Cs7I6 (No. 148) by r2SCAN => density 3.41 g/cm³, energy above competing phases 19 meV/atom, cohesive energy 2.57 eV/atom